DFT results

Task: estimate the DFT (PBEsol) result for PbHgF₆ in P2₁/m, #11.
Answer: magnetic moment 0.00 μB per atom